HfTa (Fd$\bar{3}$m); SCAN+rVV10; density of states within about 0.2 eV of the Fermi level 1.496 states/eV per atom; mean Fermi velocity 4.578 10⁵ m/s